Simulation summary

1. monolayer GeS on Bi(01-12): r²SCAN+rVV10 work of separation without relaxation 0.402 J/m2, equilibrium interlayer distance d_eq 3.172 Å, contact work function 4.143 eV, vacuum level shift on adding the 2D layer 0.194 eV
2. trigonal Na2SnSTe2 (space group #156), in the Ag2SnSTe2 lattice: LDA near-Fermi-level density of states (DOS, window half-width ≈ 0.2 eV) 0.446 states/eV per atom